Within r²SCAN with HSE06 band edges, C on N's site in Ge3N4 (P31c) (site 2a at 0 0 0.3) is found to have a PL band width W(300 K) for hole capture by the -1 state of 0.54 eV.
Within r²SCAN with HSE06 band edges, Al on Ge's site in ScGeSbO6 (P42nm) (remark: further charges may be stable) is found to have a full width at half maximum of the emission band at 300 K for electron capture at charge 0 of 0.67 eV.
Within HSE06 hybrid DFT, Al-site Ti in cubic AlAs is found to have a full width at half maximum of the emission band at 300 K for electron capture at charge +1 of 0.25 eV.
Within r²SCAN+rVV10 with HSE06 band edges, N on Te's site in Ba6Te3SeS2 (C2/m) (site 4g at 0 0.34 0) is found to have a PL band width W(300 K) for hole capture by the -1 state of 0.47 eV.
Within r²SCAN+rVV10 with HSE06 band edges, Al-site Si in chalcopyrite CuAlTe₂ is found to have a PL band width W(300 K) for hole capture by the 0 state of 0.24 eV.
Within r²SCAN+rVV10 with HSE06 band edges, Te vacancy in RbBi5Te8 (C2/m) (site 4i at 0.07 0 0.67) (remark: further charges may be stable) is found to have a full width at half maximum of the emission band at 300 K for electron capture at charge +1 of 0.28 eV.